Calculated properties

DFT (r2SCAN) run on MnZr₁₀Sb₅ (I422) finished: N(EF) = 0.68 per eV per atom
r²SCAN with HSE06 band edges run on BaSb₂B₂O₇ (R32), Hᵢ center finished: number of unpaired spins in charge state +1 = 0.00, number of unpaired spins in charge state 0 = 1, number of unpaired spins in charge state -1 = 0.00
r²SCAN+rVV10 run on bismuth(III) iodide (BiI₃) (P3̄1m) finished: averaged Bi self-IFC = 90 N/m, averaged I self-IFC = 47 N/m
DFT (r2SCAN) run on RhAgO₃ (R3̄) finished: ρλ along the worst axis = 58.2 ×10⁻¹⁶ Ω m²